{"formula": "rhombohedral SmBr₂F", "sg": "R3m, No. 160", "xc": "r²SCAN+rVV10 shifted to the HSE06 gap", "n∞": 1.90, "optical permittivity ε_opt": 3.62, "real refractive index (589 nm)": 1.94, "long-wavelength refractive-index anisotropy": 0.008, "birefringence at a wavelength of 589 nm": 0.009, "Abbe number (νd)": 33}
{"formula": "orthorhombic Zr₂NiPd", "sg": "Amm2, No. 38", "xc": "r²SCAN", "C11 [GPa]": 210, "C12 [GPa]": 136, "C13 [GPa]": 124, "C22 [GPa]": 184, "C23 [GPa]": 104, "C33 [GPa]": 219}
{"formula": "monoclinic PdAu₆In₂", "sg": "C2/m, No. 12", "xc": "HSE06", "calculated VBM–CBM gap [eV]": 0.00}
{"formula": "cubic Sc₆Ti₂₁C₂₆", "sg": "Fm-3m, No. 225", "case": "Hᵢ", "xc": "r²SCAN", "binding energy (BE) of one additional H atom [eV]": 1.60, "ΔV on adding one H atom [Å^3]": -0.5, "net spin moment change of the simulation cell after inserting one hydrogen atom [Bohr magnetons]": -0.97}